* K3EuF7 (Cm): r2SCAN meta-GGA m_e* 38.00 m_e
* C22H18O8 (#2): r2SCAN+rVV10 shifted to the HSE06 gap absorption threshold for vertical transitions at α = 1 μm⁻¹ 3.61 eV, computed E_onset − E_g 0.03 eV, absorption threshold for vertical transitions at α = 10 μm⁻¹ 3.95 eV, optical absorption coefficient for vertical transitions at a wavelength of 589 nm 0.00 per μm, ideal PCE at 0.5 μm absorber thickness (direct transitions only) 0.8 %
* Sn2BaAs2 (#166): r2SCAN+rVV10 (remark: metallic, and in good metals electrons carry most of the heat) B/G 1.41, compressional wave velocity 3.85 km s⁻¹, shear wave velocity 2.33 km s⁻¹, v_m 2.57 km s⁻¹, θ_Debye 249 K, minimum lattice thermal conductivity κ_min 0.50 W/(m K)
* LiFePO4 (Pnma): r2SCAN+U (remark: without LO-TO splitting) highest Γ-point phonon frequency 1132 1/cm
* K2Pt(OH)6 (P-3): r2SCAN+rVV10 energy above the convex hull 18 meV per atom, cohesive energy 3.83 eV/atom, crystal density 4.04 g/cm³, formation energy E_f calculated with spin–orbit coupling (SOC) -1.236 eV/atom
* RuNbB (#51): r2SCAN meta-GGA ħω_p (intraband, unscreened) 3.29 eV, minimum Drude plasma frequency over polarization directions 1.97 eV, α_s (opaque sample) 43 %, fraction of daylight transmitted by a 10-nm-thick film 13 %, average interband ε₂ between 800 and 2500 nm 28
* V4Ni2O9 (#9): r2SCAN+U compression modulus 211 GPa
* BiFe2O (#141): HSE06 hybrid DFT computed bandgap 0.00 eV
* YRb2F5 (#62): r2SCAN shifted to the HSE06 gap refractive index in the long-wavelength limit 1.47, optical permittivity ε_opt 2.15, refractive index at 589 nm 1.47, long-wavelength Δn 0.003, birefringence (λ = 589 nm) 0.003, V_d 100
* Mg2SiO4 (Cmc21): HSE06 hybrid DFT a-axis lattice constant 2.759 Å, length of lattice vector b 9.376 Å, unit-cell edge length c 9.354 Å
* Rh8La3Ca (#160): r2SCAN meta-GGA cell volume per atom 18.4 Å³ per atom
* Ag5Eu (#191): r2SCAN meta-GGA ⟨q_Bader⟩(Eu) 1.37 e, ⟨q_Bader⟩(Ag) -0.27 e
* GaAl2P3 (Imm2): DFT (PBEsol) frequency of the lowest Γ-point optical mode (negative values denote imaginary frequencies) 111.7 1/cm, direction-averaged lattice contribution to the thermal conductivity at 300 K 38.86 W/(m K), average lattice thermal conductivity of the isotopically pure crystal at 300 K 39.71 W/(m K)
* PbRuF7 (P-1): r2SCAN+rVV10 electron effective mass m_e* at 13° from c 25 m_e
* NbCuO3 (#12): r2SCAN + spin-orbit coupling valence-band spin-splitting energy 0.00 meV, spin-splitting coefficient α_VB 0.00 eV Å, conduction-band spin splitting 0.00 meV, spin-splitting parameter α of the conduction band 0.00 eV Å
* CuBiOTe (#129): r2SCAN meta-GGA ⟨q_Bader⟩(Bi) 1.68 e, ⟨q_Bader⟩(Cu) 0.24 e, ⟨q_Bader⟩(O) -1.23 e, ⟨q_Bader⟩(Te) -0.68 e